Simulation summary

We ran r²SCAN+rVV10 on Ce3BiTe2 [P-3m1, No. 164] and found that its distance between the nearest cerium and tellurium atoms is 3.23 Å and its distance between the nearest cerium and bismuth atoms is 3.24 Å. We ran PET-MAD-S 1.6+D3(BJ) (machine-learned potential) on TaNO [I41md] (-3% biaxial strain in the (001) plane) and found that its lowest Γ-point phonon frequency excluding acoustic modes (imaginary reported as negative) is 76.86 cm-1. When Ba2Sr3Ag4 [P21/c, No. 14] is calculated with r2SCAN meta-GGA, the 5d-projected local density of states at the Fermi level per eV per barium atom is 0.89, the 4d-projected local density of states at the Fermi level per eV per strontium atom is 0.61 and the 4d-projected local density of states at the Fermi level per eV per silver atom is 0.024. When NdSb3Te6 [R-3m] is calculated with r2SCAN meta-GGA (remark: 4f levels left out), the calculated Kane energy at the minimum direct band gap is 0.11 eV. When VCu2Bi [Pmm2, No. 25] is calculated with r²SCAN+rVV10, the theoretical density is 9.48 g/cc, the E_compound − E_competing phases is 39 meV per atom, the E_coh per atom is 3.91 eV per atom and the N(EF) is 0.38 per eV per atom. We ran optB88-vdW on Cu3AsSe2S2 [P-42m] (2 + 2 superlattice) and found that its N(E) within ~0.4 eV of EF is 0.431 states/eV per atom. We ran PET-OMat-S (machine-learned potential) on HfNb2Mn3 [P4/mmm, No. 123] and found that its elastic stiffness c44 is 53.67 GPa, its isotropic Poisson ratio (VRH) is 0.322, its speed of sound (longitudinal, polycrystalline) is 5.393 km/s, its isotropic aggregate VS is 2.766 km/s and its Debye temperature from elastic constants is 375.2 K. We ran r2SCAN meta-GGA on BaCaMg2Ge2 [P-3m1] and found that its vibrational free energy at 50 K is 27 meV per atom, its vibrational free energy at 100 K is 22 meV per atom, its vibrational free energy at 200 K is -1 meV per atom, its vibrational free energy at 298 K is -34 meV per atom, its vibrational free energy at 600 K is -181 meV per atom and its vibrational free energy at 1000 K is -435 meV per atom. We ran r²SCAN+rVV10 on C19H13ClO2 [P21, No. 4] and found that its calculated min. direct gap is 2.80 eV. When SrPt6Ga4 [P-6m2, No. 187] is calculated with r2SCAN meta-GGA, the distance between the nearest platinum and gallium atoms is 2.53 Å and the distance between the nearest strontium and gallium atoms is 3.20 Å. When a randomly substituted solid solution of Ge0.068Cd0.932Se [P63mc, No. 186] is calculated with r²SCAN+rVV10, the alloy formation energy relative to the end members is 15.0 meV per atom, the regular solution parameter Ω is 0.472 eV per shared site, the theoretical density is 5.50 g/cc and the relative volume deviation from Vegard's law is 0.2 %. We ran r²SCAN shifted to the HSE06 gap on RbCoTiS3 [P21/m] and found that its calculated absorption onset relative to the band gap is 0.11 eV and its ideal solar cell efficiency for a 0.5 μm thick absorber with direct absorption only is 26.5 %. When MoPd12Au3 [P4/mmm, No. 123] is calculated with r2SCAN meta-GGA, the 4d-projected local density of states at the Fermi level per eV per molybdenum atom is 1.67, the 4d-projected local density of states at the Fermi level per eV per palladium atom is 0.89 and the 5d-projected local density of states at the Fermi level per eV per gold atom is 0.22. We ran LAK on ordered ZnTe0.5Se0.5 [P-4m2, No. 115] and found that its electron effective mass m* is 0.13 m0. When C18H18Cl2N2O2 [P-1, No. 2] is calculated with r²SCAN+rVV10, the conduction-band effective mass 18° off the bc-plane normal is 2.1 m0, the electron effective mass at 18° from the b axis is 5.0 m0 and the electron effective mass in a direction tilted 5 degrees from the perpendicular to the ab plane is 7.8 m0. We ran r²SCAN+rVV10 on MoSe2 (0001) (P63/mmc) grown on CsAu (110) (Pm-3m) and found that its interfacial work of separation is 0.390 J/m^2, its shortest interatomic distance across the interface is 3.38 Å and its interface dipole potential step ΔV is 0.889 eV.